crystal, symmetry, theory, result, experimental value
CdAu₂O₄, #88, r2SCAN shifted to the HSE06 gap, n(0) 2.51; high-frequency dielectric constant 6.31; refractive index at a wavelength of 589 nm 2.64; long-wavelength Δn 0.183; Δn at 589 nm 0.207; ν_d 15, -
BaEr2Si3O10, P21/m, r2SCAN shifted to the HSE06 gap, n(0) 1.71; high-frequency dielectric constant 2.94; refractive index at a wavelength of 589 nm 1.73; long-wavelength Δn 0.021; Δn at 589 nm 0.022; ν_d 66, -
C₂H₆O₂N₄, #14, r2SCAN+rVV10 shifted to the HSE06 gap, n(0) 1.69; high-frequency dielectric constant 2.85; refractive index at a wavelength of 589 nm 1.71; long-wavelength Δn 0.293; Δn at 589 nm 0.319; ν_d 40, -
C12H11BrN2O, P-1, r2SCAN+rVV10 shifted to the HSE06 gap, n(0) 1.79; high-frequency dielectric constant 3.21; refractive index at a wavelength of 589 nm 1.84; long-wavelength Δn 0.265; Δn at 589 nm 0.297; ν_d 22, -
RbLi₆IrO₆, #166, r2SCAN shifted to the HSE06 gap, n(0) 2.07; high-frequency dielectric constant 4.29; refractive index at a wavelength of 589 nm 2.30; long-wavelength Δn 0.153; Δn at 589 nm 1.147; absorption threshold for vertical transitions at α = 1 μm⁻¹ 1.80 eV, -
MnTl₂SiPo₄, #121, r2SCAN+rVV10 shifted to the HSE06 gap, n(0) 3.80; high-frequency dielectric constant 14.4; refractive index at a wavelength of 589 nm 4.50; long-wavelength Δn 0.028; Δn at 589 nm 0.384; absorption threshold for vertical transitions at α = 1 μm⁻¹ 0.99 eV, -
YMgAlSe₄, #74, r2SCAN+rVV10 shifted to the HSE06 gap, n(0) 2.48; high-frequency dielectric constant 6.16; refractive index at a wavelength of 589 nm 2.64; long-wavelength Δn 0.019; Δn at 589 nm 0.083; absorption threshold for vertical transitions at α = 1 μm⁻¹ 2.49 eV, -
Rb₂Ba(SeO₃)₂, #166, r2SCAN+rVV10 shifted to the HSE06 gap, n(0) 1.56; high-frequency dielectric constant 2.45; refractive index at a wavelength of 589 nm 1.58; long-wavelength Δn 0.100; Δn at 589 nm 0.109; ν_d 38, -
AcUN3, Pm-3m, r2SCAN shifted to the HSE06 gap + SOC, n(0) 3.04; high-frequency dielectric constant 9.27; refractive index at a wavelength of 589 nm 3.69; absorption threshold for vertical transitions at α = 1 μm⁻¹ 1.94 eV; theoretical absorption onset relative to the band gap 0.54 eV; absorption threshold for vertical transitions at α = 10 μm⁻¹ 2.25 eV, -
CsH₂AsO₄, #43, r2SCAN shifted to the HSE06 gap, n(0) 1.57; high-frequency dielectric constant 2.47; refractive index at a wavelength of 589 nm 1.59; long-wavelength Δn 0.047; Δn at 589 nm 0.048; ν_d 60, "CsH2AsO4 (I-42d): refractive index 1.55 (single crystal, at 1064 nm, in the basal plane, 293 K)"
AuBr₂, #2, r2SCAN+rVV10 shifted to the HSE06 gap, n(0) 3.09; high-frequency dielectric constant 9.54; long-wavelength Δn 1.608; Δn at 589 nm 1.738; absorption threshold for vertical transitions at α = 1 μm⁻¹ 1.46 eV, -
K₃Mo₄O₁₃F·3H₂O, #2, r2SCAN shifted to the HSE06 gap, n(0) 1.88; high-frequency dielectric constant 3.54; refractive index at a wavelength of 589 nm 1.93; long-wavelength Δn 0.041; Δn at 589 nm 0.046; ν_d 25, -
TlErP₂Se₆, #4, r2SCAN+rVV10 shifted to the HSE06 gap, n(0) 2.78; high-frequency dielectric constant 7.72; refractive index at a wavelength of 589 nm 3.08; long-wavelength Δn 0.093; Δn at 589 nm 0.099; absorption threshold for vertical transitions at α = 1 μm⁻¹ 2.43 eV, -
K2LiSbO4, I-4, r2SCAN shifted to the HSE06 gap, n(0) 1.68; high-frequency dielectric constant 2.83; refractive index at a wavelength of 589 nm 1.71; long-wavelength Δn 0.017; Δn at 589 nm 0.017; ν_d 33, -
NaIrCl₄, #12, r2SCAN+rVV10 shifted to the HSE06 gap, n(0) 2.00; high-frequency dielectric constant 3.99; refractive index at a wavelength of 589 nm 2.06; long-wavelength Δn 0.164; Δn at 589 nm 0.184; ν_d 19, -
C₈H₁₈MnN₁₆O₆, #2, r2SCAN+rVV10 shifted to the HSE06 gap, n(0) 1.72; high-frequency dielectric constant 2.95; refractive index at a wavelength of 589 nm 1.76; long-wavelength Δn 0.477; Δn at 589 nm 0.542; ν_d 24, -
Bi3OBr7, P3m1, r2SCAN+rVV10 shifted to the HSE06 gap, n(0) 2.31; high-frequency dielectric constant 5.35; refractive index at a wavelength of 589 nm 2.47; long-wavelength Δn 0.082; Δn at 589 nm 0.103; ν_d 11, -
Li₂TlYBr₆, #146, r2SCAN+rVV10 shifted to the HSE06 gap, n(0) 1.93; high-frequency dielectric constant 3.72; refractive index at a wavelength of 589 nm 1.98; long-wavelength Δn 0.026; Δn at 589 nm 0.028; ν_d 24, -
TlAg3TiSe4, P-43m, r2SCAN+rVV10 shifted to the HSE06 gap, n(0) 2.56; high-frequency dielectric constant 6.57; refractive index at a wavelength of 589 nm 2.84; absorption threshold for vertical transitions at α = 1 μm⁻¹ 2.73 eV; theoretical absorption onset relative to the band gap 0.56 eV; absorption threshold for vertical transitions at α = 10 μm⁻¹ 2.89 eV, -
InTiSnCl₆, #5, r2SCAN+U+rVV10 shifted to the HSE06 gap, n(0) 2.05; high-frequency dielectric constant 4.21; refractive index at a wavelength of 589 nm 2.16; long-wavelength Δn 0.165; Δn at 589 nm 0.214; absorption threshold for vertical transitions at α = 1 μm⁻¹ 2.62 eV, -
Na₃TbEr₂Te₆, #12, r2SCAN+rVV10 shifted to the HSE06 gap, n(0) 2.61; high-frequency dielectric constant 6.82; refractive index at a wavelength of 589 nm 2.93; long-wavelength Δn 0.173; Δn at 589 nm 0.308; absorption threshold for vertical transitions at α = 1 μm⁻¹ 2.92 eV, -
Ca₃Y₂Si₃O₁₂, #230, r2SCAN shifted to the HSE06 gap, n(0) 1.74; high-frequency dielectric constant 3.03; refractive index at a wavelength of 589 nm 1.76; ν_d 63; absorption threshold for vertical transitions at α = 1 μm⁻¹ 6.46 eV; theoretical absorption onset relative to the band gap 0.79 eV, -
CsRbKH3, P21/m, r2SCAN+rVV10 shifted to the HSE06 gap, n(0) 1.65; high-frequency dielectric constant 2.71; refractive index at a wavelength of 589 nm 1.70; long-wavelength Δn 0.015; Δn at 589 nm 0.018; ν_d 17, -
Ba₂Cu(AsO₄)₂, #12, r2SCAN shifted to the HSE06 gap, n(0) 1.68; high-frequency dielectric constant 2.81; refractive index at a wavelength of 589 nm 1.70; long-wavelength Δn 0.056; Δn at 589 nm 0.071; ν_d 44, -
AgFeMo2O8, C2/c, r2SCAN+U shifted to the HSE06 gap, n(0) 2.08; high-frequency dielectric constant 4.32; refractive index at a wavelength of 589 nm 2.16; long-wavelength Δn 0.061; Δn at 589 nm 0.080; ν_d 15, -
Na3AmF8, I4/mmm, r2SCAN shifted to the HSE06 gap, n(0) 1.64; high-frequency dielectric constant 2.70; refractive index at a wavelength of 589 nm 1.71; long-wavelength Δn 0.010; Δn at 589 nm 0.020; absorption threshold for vertical transitions at α = 1 μm⁻¹ 3.08 eV, -
Cs₆H₅Br, #12, r2SCAN+rVV10 shifted to the HSE06 gap, n(0) 1.68; high-frequency dielectric constant 2.81; refractive index at a wavelength of 589 nm 1.72; long-wavelength Δn 0.002; Δn at 589 nm 0.003; ν_d 18, -
Li₂InAlTe₄, #82, r2SCAN+rVV10 shifted to the HSE06 gap, n(0) 2.49; high-frequency dielectric constant 6.20; refractive index at a wavelength of 589 nm 2.73; long-wavelength Δn 0.014; Δn at 589 nm 0.034; absorption threshold for vertical transitions at α = 1 μm⁻¹ 2.81 eV, -
MnSnS₄, #10, r2SCAN+rVV10 shifted to the HSE06 gap, n(0) 3.36; high-frequency dielectric constant 11.3; refractive index at a wavelength of 589 nm 4.05; long-wavelength Δn 0.492; Δn at 589 nm 0.604; absorption threshold for vertical transitions at α = 1 μm⁻¹ 1.20 eV, -
LiSrWF₈, #82, r2SCAN+U shifted to the HSE06 gap, n(0) 1.56; high-frequency dielectric constant 2.44; refractive index at a wavelength of 589 nm 1.58; long-wavelength Δn 0.049; Δn at 589 nm 0.052; ν_d 57, -
VSbO₄, #109, r2SCAN shifted to the HSE06 gap, n(0) 2.23; high-frequency dielectric constant 4.99; refractive index at a wavelength of 589 nm 2.53; long-wavelength Δn 0.041; Δn at 589 nm 0.152; absorption threshold for vertical transitions at α = 1 μm⁻¹ 2.31 eV, -
KLuS2, R-3m, r2SCAN shifted to the HSE06 gap, n(0) 2.15; high-frequency dielectric constant 4.64; refractive index at a wavelength of 589 nm 2.24; long-wavelength Δn 0.095; Δn at 589 nm 0.118; ν_d 18, -